Simulation summary

orthorhombic Ni6P3Zn in Cmc21 / r²SCAN / convex hull distance ΔE_hull: 64 meV/atom / crystal binding energy relative to isolated atoms: 4.37 eV per atom / D(EF): 0.36 per eV per atom / band-structure Sommerfeld coefficient γ_band: 8.5 mJ/(mol K²) / mass density: 7.17 g/cm^3
Ca3Zn2Al7 in R-3m / r²SCAN / convex hull distance ΔE_hull: 22 meV/atom / crystal binding energy relative to isolated atoms: 3.18 eV per atom / D(EF): 0.35 per eV per atom / band-structure Sommerfeld coefficient γ_band: 10.0 mJ/(mol K²) / mass density: 3.08 g/cm^3
orthorhombic Ce3In5 in Cmcm / r²SCAN / convex hull distance ΔE_hull: 0.0 meV/atom / crystal binding energy relative to isolated atoms: 3.59 eV per atom / D(EF): 0.80 per eV per atom / band-structure Sommerfeld coefficient γ_band: 15.04 mJ/(mol K²) / mass density: 7.27 g/cm^3
rhombohedral Cu2InRuSc4 in R-3m / r²SCAN / convex hull distance ΔE_hull: 30 meV/atom / crystal binding energy relative to isolated atoms: 4.51 eV per atom / D(EF): 0.57 per eV per atom / band-structure Sommerfeld coefficient γ_band: 10.72 mJ/(mol K²) / mass density: 5.97 g/cm^3
hexagonal PtRh3Ru3 in P63/m / r²SCAN / convex hull distance ΔE_hull: 55 meV/atom / crystal binding energy relative to isolated atoms: 5.81 eV per atom / D(EF): 1.23 per eV per atom / band-structure Sommerfeld coefficient γ_band: 20.30 mJ/(mol K²) / mass density: 13.82 g/cm^3 / SOC-corrected formation energy: 0.026 eV per atom
monoclinic AsBiHgSr2 in P21/m / r2SCAN+rVV10 / convex hull distance ΔE_hull: 39 meV/atom / crystal binding energy relative to isolated atoms: 2.97 eV per atom / D(EF): 0.005 per eV per atom / band-structure Sommerfeld coefficient γ_band: 0.060 mJ/(mol K²) / mass density: 6.59 g/cm^3 / SOC-corrected formation energy: -0.934 eV per atom
Ba3CaIr2O9 in C2/c / r²SCAN / convex hull distance ΔE_hull: 8 meV/atom / crystal binding energy relative to isolated atoms: 5.40 eV per atom / D(EF): 0.22 per eV per atom / band-structure Sommerfeld coefficient γ_band: 7.8 mJ/(mol K²) / mass density: 7.42 g/cm^3 / SOC-corrected formation energy: -2.205 eV per atom
monoclinic Ba3CuPd3 in C2/m / r²SCAN / convex hull distance ΔE_hull: 50 meV/atom / crystal binding energy relative to isolated atoms: 3.64 eV per atom / D(EF): 0.32 per eV per atom / band-structure Sommerfeld coefficient γ_band: 5.32 mJ/(mol K²) / mass density: 6.71 g/cm^3
orthorhombic MoScSi in Pnma / r²SCAN / convex hull distance ΔE_hull: 0.0 meV/atom / crystal binding energy relative to isolated atoms: 5.44 eV per atom / D(EF): 0.50 per eV per atom / band-structure Sommerfeld coefficient γ_band: 3.51 mJ/(mol K²) / mass density: 5.54 g/cm^3
tetragonal AlHfNb2 in P4/mmm / r²SCAN / convex hull distance ΔE_hull: 64 meV/atom / crystal binding energy relative to isolated atoms: 5.91 eV per atom / D(EF): 0.94 per eV per atom / band-structure Sommerfeld coefficient γ_band: 8.88 mJ/(mol K²) / mass density: 8.85 g/cm^3 / SOC-corrected formation energy: -0.209 eV per atom
LaIn2Pb in P4/mmm / r²SCAN / convex hull distance ΔE_hull: 4 meV/atom / crystal binding energy relative to isolated atoms: 3.47 eV per atom / D(EF): 0.52 per eV per atom / band-structure Sommerfeld coefficient γ_band: 4.92 mJ/(mol K²) / mass density: 8.50 g/cm^3 / SOC-corrected formation energy: -0.592 eV per atom
rhombohedral AlCuSr2 in R3m / r2SCAN+rVV10 / convex hull distance ΔE_hull: 69 meV/atom / crystal binding energy relative to isolated atoms: 3.06 eV per atom / D(EF): 0.69 per eV per atom / band-structure Sommerfeld coefficient γ_band: 6.52 mJ/(mol K²) / mass density: 3.27 g/cm^3
Li5RhO5 in C2/m / r²SCAN / convex hull distance ΔE_hull: 36 meV/atom / crystal binding energy relative to isolated atoms: 4.18 eV per atom / D(EF): 0.14 per eV per atom / band-structure Sommerfeld coefficient γ_band: 3.7 mJ/(mol K²) / mass density: 3.59 g/cm^3
rhombohedral CdMo6Se8 in R-3 / r²SCAN / convex hull distance ΔE_hull: 31 meV/atom / crystal binding energy relative to isolated atoms: 4.27 eV per atom / D(EF): 0.65 per eV per atom / band-structure Sommerfeld coefficient γ_band: 22.9 mJ/(mol K²) / mass density: 6.95 g/cm^3
SrIn2Ga in P4/nmm / r²SCAN / convex hull distance ΔE_hull: 113 meV/atom / crystal binding energy relative to isolated atoms: 2.75 eV per atom / D(EF): 0.38 per eV per atom / band-structure Sommerfeld coefficient γ_band: 3.52 mJ/(mol K²) / mass density: 5.82 g/cm^3
Sc4RuSb in P21/m / r²SCAN / convex hull distance ΔE_hull: 68 meV/atom / crystal binding energy relative to isolated atoms: 4.79 eV per atom / D(EF): 0.57 per eV per atom / band-structure Sommerfeld coefficient γ_band: 8.04 mJ/(mol K²) / mass density: 5.25 g/cm^3 / SOC-corrected formation energy: -0.633 eV per atom
cubic InNiRuZr in F-43m / r²SCAN / convex hull distance ΔE_hull: 80 meV/atom / crystal binding energy relative to isolated atoms: 5.16 eV per atom / D(EF): 0.59 per eV per atom / band-structure Sommerfeld coefficient γ_band: 5.60 mJ/(mol K²) / mass density: 9.32 g/cm^3
Sc5Ag4Si6 in Immm / r²SCAN / convex hull distance ΔE_hull: 58 meV/atom / crystal binding energy relative to isolated atoms: 4.50 eV per atom / D(EF): 0.42 per eV per atom / band-structure Sommerfeld coefficient γ_band: 14.8 mJ/(mol K²) / mass density: 5.19 g/cm^3
tetragonal AlNiSi2Sr in I-4m2 / r²SCAN / convex hull distance ΔE_hull: 64 meV/atom / crystal binding energy relative to isolated atoms: 4.35 eV per atom / D(EF): 0.28 per eV per atom / band-structure Sommerfeld coefficient γ_band: 3.25 mJ/(mol K²) / mass density: 4.33 g/cm^3
cubic InRuY4 in F-43m / r²SCAN / convex hull distance ΔE_hull: 6 meV/atom / crystal binding energy relative to isolated atoms: 4.63 eV per atom / D(EF): 0.74 per eV per atom / band-structure Sommerfeld coefficient γ_band: 10.50 mJ/(mol K²) / mass density: 5.97 g/cm^3
monoclinic Ga3IrY2 in Cm / r²SCAN / convex hull distance ΔE_hull: 36 meV/atom / crystal binding energy relative to isolated atoms: 4.81 eV per atom / D(EF): 0.56 per eV per atom / band-structure Sommerfeld coefficient γ_band: 7.92 mJ/(mol K²) / mass density: 8.13 g/cm^3 / SOC-corrected formation energy: -0.828 eV per atom
rhombohedral As4PS3Y8 in R-3m / r²SCAN / convex hull distance ΔE_hull: 8 meV/atom / crystal binding energy relative to isolated atoms: 5.58 eV per atom / D(EF): 0.28 per eV per atom / band-structure Sommerfeld coefficient γ_band: 10.7 mJ/(mol K²) / mass density: 5.11 g/cm^3
monoclinic As4Mg3Pd7 in C2/m / r²SCAN / convex hull distance ΔE_hull: 43 meV/atom / crystal binding energy relative to isolated atoms: 3.76 eV per atom / D(EF): 0.36 per eV per atom / band-structure Sommerfeld coefficient γ_band: 11.9 mJ/(mol K²) / mass density: 7.97 g/cm^3
monoclinic ordered Zn2Ga0.5Al2.5 in C2/m / r²SCAN / convex hull distance ΔE_hull: 129 meV/atom / crystal binding energy relative to isolated atoms: 2.54 eV per atom / D(EF): 0.37 per eV per atom / band-structure Sommerfeld coefficient γ_band: 4.40 mJ/(mol K²) / mass density: 4.85 g/cm^3